## filled skutterudite PrFe4P12
r2SCANh results
elastic constant C33: 357 GPa
elastic constant C44: 130 GPa
elastic constant C66: 130 GPa

## orthorhombic Rb2BiMoO4(PO4) (Ibca), T = 300 K
r2SCAN meta-GGA results
lattice thermal conductivity: 0.71 W/(m K)
isotopically pure lattice thermal conductivity: 0.71 W/(m K)
lattice thermal conductivity in 100 nm grains: 0.68 W/(m K)
lattice thermal diffusivity: 0.40 mm²/s
isochoric heat capacity: 1.79 MJ/(m³ K)

## tetragonal LaGa2Al2 (P4/nmm)
r2SCAN meta-GGA results
field gradient Vzz (La): 2.62 ×10²¹ V/m²
field gradient's asymmetry (La): 0.00
quadrupole coupling size (La): 13.1 MHz
highest NQR line (La): 2.80 MHz

## rhombohedral CaNi(SeO4)2 (R-3)
r2SCAN+U results
electrons per atom (filled shells, Ni 3d): 8.2
band centre from the valence band top (filled shells, Ni 3d): -2.07 eV
electrons per atom (filled shells, Se 4p): 1.4
band centre from the valence band top (filled shells, Se 4p): -5.64 eV
electrons per atom (filled shells, O 2p): 4.9
band centre from the valence band top (filled shells, O 2p): -2.57 eV

## orthorhombic Sc3AsSe2 (Immm)
r2SCAN meta-GGA results
elastic constant (C11): 151 GPa
elastic constant (C12): 32.3 GPa
elastic constant (C13): 72.2 GPa
elastic constant (C22): 212 GPa
elastic constant (C23): 34.2 GPa
elastic constant (C33): 144 GPa

## monoclinic Sr2ScF7 (P2_1/c)
r2SCAN meta-GGA results
strongest infrared line: 418 cm-1
strongest infrared line's intensity: 341 km/mol
total infrared intensity: 2865 km/mol
highest polar longitudinal frequency: 538 cm-1

## tetragonal Ti2FeCo (P4/mmm)
SevenNet-l3i5 (machine-learned potential) results
volume: 13.0 Å³/atom

## Sn5Se4S (I4/mmm)
r2SCAN+rVV10 results
states at the Fermi level per eV per atom of its element (Sn 5s): 0.002
states at the Fermi level per eV per atom of its element (Sn 5p): 0.015
states at the Fermi level per eV per atom of its element (Se 4p): 0.004
states at the Fermi level per eV per atom of its element (S 3p): 0.003

## orthorhombic LaBiRu2O7 (Imma)
r2SCAN meta-GGA results
states at the Fermi level per eV per atom of its element (La 5d): 0.013
states at the Fermi level per eV per atom of its element (La 4f): 0.006
states at the Fermi level per eV per atom of its element (Bi 6s): 0.023
states at the Fermi level per eV per atom of its element (Bi 6p): 0.080
states at the Fermi level per eV per atom of its element (Ru 4d): 0.73
states at the Fermi level per eV per atom of its element (O 2p): 0.075

## cubic PdAl2F6 (Fm-3m), same cell size and shape as PdTl2F6
r2SCAN meta-GGA results
lowest optical phonon at the zone centre (negative if imaginary): -88.67 cm⁻¹
birefringence (extraordinary less ordinary index): 0.000

## rhombohedral LiAgPd2F6 (R3)
r2SCAN meta-GGA results
electrons per atom (filled shells, Ag 4d): 9.9
band centre from the valence band top (filled shells, Ag 4d): -0.83 eV
electrons per atom (filled shells, Pd 4d): 8.3
band centre from the valence band top (filled shells, Pd 4d): -1.69 eV
electrons per atom (filled shells, F 2p): 5.7
band centre from the valence band top (filled shells, F 2p): -4.00 eV

## rhombohedral MnTiS3 (R-3)
r2SCAN meta-GGA results
nearest neighbours (Ti–S): 2.39 Å
nearest neighbours (Mn–S): 2.47 Å

## SrNiRuO6 (C2)
r2SCAN+U results
energy above hull: 74 meV/atom
density: 4.90 g/cm³

## orthorhombic Au2PdAl (Fmmm)
r2SCAN meta-GGA results
plasma frequency: 5.53 eV
rms Fermi velocity: 8.03 ×10⁵ m/s
resistivity times mean free path: 13.7 ×10⁻¹⁶ Ω m²
lowest plasma frequency: 4.91 eV
highest plasma frequency: 6.43 eV
resistivity times mean free path along best axis: 11.0 ×10⁻¹⁶ Ω m²

## SrYInBr6 (P-31c)
r2SCAN+rVV10 results
formation energy: -1.88 eV/atom

## Rb2PtI4 (I4/mmm)
HSE06 hybrid DFT results
theoretical band gap: 2.39 eV